Calculated properties

We ran DFT-r2SCAN on BaAu9Sb2 (space group No. 166) and found that its DOS(EF) (with SOC) is 0.34 per eV per atom.

When FeRu2Ir6 (space group C2/m) is calculated with DFT-r2SCAN, the DOS(EF) (with SOC) is 0.92 per eV per atom and the binding energy per atom relative to free atoms (SOC included) is 6.16 eV/atom.